compound & space group & case & theory & remark & result \\
\hline
K$_2$VF$_5$ & Immm & - & r2SCAN+U shifted to the HSE06 gap & - & index of refraction for a-polarized light (589 nm) 1.41; real part of the refractive index for E ∥ b at 589 nm 1.44; refractive index along the c axis at 589 nm 1.45 \\
Sr$_3$LaTi$_2$O$_8$ & P1 & - & r2SCAN+U & - & antiferromagnetic ordering temperature 81 K; magnetic transition temperature (MFA) 188 K; T$_{CW}$ -166 K; spin-wave bandwidth 103 meV; maximum magnon velocity 61 km/s \\
BaAu$_2$BiSb & P2$_1$/m & - & r2SCAN & - & atomic volume 28 Å3/atom \\
Mn$_4$Pt$_4$Ni$_5$ & I4/m & - & PET-OMat-S (machine-learned potential) & not the ground state & Hill shear modulus 70.68 GPa; VRH Young's modulus 184.4 GPa; elastic modulus C$_{11}$ 222.3 GPa; elastic modulus C$_{12}$ 118.9 GPa; elastic modulus C$_{13}$ 129.7 GPa; elastic modulus C$_{33}$ 212.0 GPa \\
R-3m CuInO2(01-12) on Fm-3m PbSe(110) & - & - & r2SCAN+rVV10 with HSE06 band edges & - & barrier height for holes going from the film to the substrate -0.75 eV \\
NiCuAl & Cmcm & - & r2SCAN & - & unsigned quadrupole coupling constant (QCC) of Cu 4.80 MHz; highest NQR transition frequency for Cu 2.45 MHz; EFG V$_{zz}$ (Al) 0.50 ×10²¹ V/m²; quadrupole asymmetry parameter for aluminum 0.56; unsigned quadrupole coupling constant (QCC) of Al 1.79 MHz; highest NQR transition frequency for Al 0.508 MHz \\
LiPbYCl6 & P-31c & - & r2SCAN+rVV10 & - & conduction-band effective mass parallel to the ab plane 1.4 mₑ; electron mass parallel to the c-axis 0.92 mₑ \\
B2O3 & P3121 & - & r2SCAN & - & calculated minimum direct band gap 7.08 eV \\
Sc$_2$Ni$_2$Hg & Cmmm & - & r2SCAN & - & calculated energy band gap 0.0 eV \\
IrSiTe & P21/c & (100) surface, ending in Te over Ir, from the bulk band edges & r2SCAN & - & surface ionization potential (IP) 5.3 eV \\
ZrS$_2$Br$_2$ & C2/m & +1% isotropic strain within the (001) plane & LDA & - & strain energy 1.356 meV atom⁻¹; average in-plane stress (σ$_{xx}$ + σ$_{yy}$)/2 (tensile > 0) 0.880 GPa \\
PdGe(101)/Ta$_2$Si(112) & - & - & r2SCAN+rVV10 & - & work of interfacial separation 3.37 J/m²; shortest interatomic distance across the interface 2.50 Å; contact potential difference Φ(film) − Φ(substrate) 0.91 eV \\
Mg$_3$Y$_3$PdCuAl & P3 & neutral aluminum-on-magnesium antisite defect (AlMg), 27-atom supercell, elemental reference states & HSE06 & doubtful: it includes the strain energy of another functional's geometry & energy of formation -0.7 eV \\
FeSi$_5$ & I4/mcm & -2% isotropic strain within the (001) plane & r2SCAN+rVV10 & - & atomic volume 12 Å3/atom \\
Ga$_2$AlTe$_3$ & C2/m & - & r2SCAN with spin–orbit coupling & - & conductivity-to-relaxation-time ratio (undoped, most conductive direction, 900 K) 0.00088 ×10¹⁸ per Ω m s; second-largest principal value of intrinsic σ/τ at 900 K 0.00085 ×10¹⁸ per Ω m s; electrical conductivity divided by relaxation time (undoped, third-best conducting axis, 900 K) 0.00057 ×10¹⁸ per Ω m s \\
boron nitride & P6$_3$/mmc & holes & HSE06 with spin–orbit coupling & - & 600 K Seebeck coefficient when doped to 1e+18 carriers per cubic centimeter 629 μV K⁻¹; 600 K Seebeck coefficient when doped to 1e+19 carriers per cubic centimeter 432 μV K⁻¹; 600 K Seebeck coefficient when doped to 1e+20 carriers per cubic centimeter 239 μV K⁻¹; 600 K Seebeck coefficient when doped to 1e+21 carriers per cubic centimeter 86 μV K⁻¹ \\
Ti$_3$C$_2$N & Immm & - & PBEsol+DMFT at 600 K with a fixed double counting, paramagnetic & - & DMFT gap in the paramagnetic phase 0.0 eV; DMFT quasiparticle mass enhancement m*/m$_b$ 1.10; DMFT electronic specific heat coefficient per formula unit 3.9 mJ/(mol K²); largest unscreened (instantaneous) local moment along one axis within DMFT 1.48 Bohr magnetons; largest long-lived local moment along one axis in paramagnetic DMFT 0.07 Bohr magnetons \\
Sc3Ir4In & R-3m & - & r2SCAN & metallic, and in good metals electrons carry most of the heat & bulk-to-shear modulus ratio 1.99; longitudinal acoustic velocity 4.93 km/s; transverse wave speed c$_T$ 2.70 km/s; average sound speed v$_{avg}$ 3.02 km/s; Debye temperature θ$_D$ 352 K; κ$_L$,min 0.89 W/m·K \\
BaMg$_2$Cu$_2$ & I4/mmm & ε_[001] = -1.5%, uniaxial & r2SCAN & without LO-TO splitting & highest phonon wavenumber at q = 0 (without LO–TO splitting) 241 cm⁻¹ \\
FePd$_7$ & Fm$\bar{3}$m & - & PBEsol+DMFT & - & largest local d moment surviving at long times in the paramagnet 3.162 Bohr magnetons; largest instantaneous d-electron local moment 3.254 Bohr magnetons \\
YPd$_2$Ga & - & slab model of the (100) surface, t ≈ 7 Å, outermost Ga atoms replaced with In & PBEsol & - & average nearest-neighbor distance 2.614 Å; thickness d from the bottommost to the topmost atom 6.204 Å; nearest-neighbor distance between a substituted site and the rest of the film 2.728 Å \\
Co2NiGaN & P4/mmm & - & r2SCAN & - & magnetic moment on the cobalt atom 0.99 Bohr magnetons; magnetic moment on the nickel atom 0.06 Bohr magnetons; magnetic moment on the nitrogen atom 0.11 Bohr magnetons \\
LaPS & Pnma & electrons & r2SCAN with spin–orbit coupling & The undoped crystal's own electrons and holes change the coefficient by 10 μV/K or more up to 10¹⁸ per cm³ at 600 K and up to 10¹⁹ at 900 K, and the second set's often at heavier doping and lower temperature too. Those values hang on the gap, and on giving electrons and holes the same relaxation time. r2SCAN usually makes a gap too narrow. HSE06 gives these bands a gap of 0.73 eV & maximum PF/τ at 300 K with a Seebeck coefficient of at least 100 μV/K in magnitude 2.5 ×10¹⁰ W/(m K² s); maximum PF/τ at 600 K with a Seebeck coefficient of at least 100 μV/K in magnitude 8.5 ×10¹⁰ W/(m K² s); maximum PF/τ at 900 K with a Seebeck coefficient of at least 100 μV/K in magnitude 27 ×10¹⁰ W/(m K² s) \\
LaMg$_6$In$_2$ & P4/mmm & - & PBEsol & - & lowest zone-center optical phonon frequency (negative if imaginary) 59.07 cm⁻¹ \\